With r2SCAN+U, we obtain for Ca4Ru3VO14 (C2) a mass density of 4.67 g cm⁻³ and a decomposition energy (negative if stable) of 51 meV/atom. Calculations on Mo4Ni3Si5 (Amm2) with DFT (r2SCAN) yield a mass density of 7.87 g cm⁻³, a decomposition energy (negative if stable) of 106 meV/atom, an atomisation energy per atom of 5.38 eV per atom and a total DOS at the Fermi energy of 0.46 per eV per atom. Calculations on Ag16Cd7TcSi8Te8Se24 (Cm) with DFT (r2SCAN) yield a mass density of 5.53 g cm⁻³, a decomposition energy (negative if stable) of 86 meV/atom and an atomisation energy per atom of 3.08 eV per atom. Calculations on C10H16ClNO (P21) with r2SCAN+rVV10 yield a mass density of 1.29 g cm⁻³. Calculations on LaAgSb2O5 (Pc) with r2SCAN+rVV10 yield a mass density of 6.52 g cm⁻³, a decomposition energy (negative if stable) of 168 meV/atom and an atomisation energy per atom of 4.90 eV per atom. Calculations on AlAs (P42/mnm) with DFT (r2SCAN) yield a mass density of 3.533 g cm⁻³, an avg. NN distance rNN of 2.441 angstrom, an a-axis length of 6.893 angstrom, a cell length c of 4.032 angstrom and an average of the 4 shortest interatomic distances from the As site of 2.458 angstrom. As measured, AlAs (phase not stated) has a density of 3760 kg/m³ (4 K). Calculations on CeAlSi2 (P-3m1) with DFT (r2SCAN) yield a mass density of 4.45 g cm⁻³. Calculations on LaV(PO4)2 (C2/m) with r2SCAN+U yield a mass density of 4.09 g cm⁻³. With r2SCAN+U, we obtain for Fe3O4 (Imma) a mass density of 5.11 g cm⁻³. As measured, Fe3O4 (spinel, Fd-3m) has a density of 5.24 g/cm³ (X-ray density). With r2SCAN+rVV10, we obtain for amorphous Sn55Ga25Si20 oxide (remark: a learned potential made the glass) a ρ of 5.50 g cm⁻³. With DFT (PBEsol), we obtain for ZrFeC2 (P4/nmm) a mass density of 7.108 g cm⁻³, an avg. NN distance rNN of 1.780 angstrom, an a-axis length of 3.354 angstrom, a cell length c of 7.107 angstrom and an average of the 5 shortest interatomic distances from the Zr site of 2.340 angstrom. Calculations on WNi3P5 (Pmn21) with r2SCAN+rVV10 yield a mass density of 7.21 g cm⁻³, a decomposition energy (negative if stable) of 73 meV/atom, an atomisation energy per atom of 4.96 eV per atom and a total DOS at the Fermi energy of 0.39 per eV per atom.